r2SCAN predicts that AsPSe3 [P3] (gap: HSE06, wavelength: 589, thickness: 50) has a calculated Kane parameter Ep for the transition across the lowest direct bandgap of 0.37 eV.
r2SCAN+rVV10 gives Sn2Li2Te3 [R-3m] a calculated Kane parameter Ep for the transition across the lowest direct bandgap of 0.48 eV.
r2SCAN gives cubic silicon nitride (gap: HSE06, wavelength: 589, thickness: 500) a calculated Kane parameter Ep for the transition across the lowest direct bandgap of 0.01 eV.
r2SCAN+rVV10 gives Zn2P2S6 [C2/m] a calculated Kane parameter Ep for the transition across the lowest direct bandgap of 0.20 eV.
r2SCAN gives SnHg3F6 [P21/c] (gap: G0W0, wavelength: 589, thickness: 500) a calculated Kane parameter Ep for the transition across the lowest direct bandgap of 3.33 eV.
r2SCAN predicts that VCs2OF5 [I4mm] has a calculated Kane parameter Ep for the transition across the lowest direct bandgap of 0.00 eV.
r2SCAN+rVV10 gives In2SiS3 [P-1] a calculated Kane parameter Ep for the transition across the lowest direct bandgap of 0.48 eV.
r2SCAN predicts that Y2CBr2 [R-3m] has a calculated Kane parameter Ep for the transition across the lowest direct bandgap of 1.06 eV and a calculated energy of the absorption threshold above the fundamental gap of 0.05 eV.